{"compound": "Co2O(SO4)", "space_group": "C2/m, #12", "method": "r2SCAN", "cell volume [Å³]": 356.5, "number of formula units Z": 4}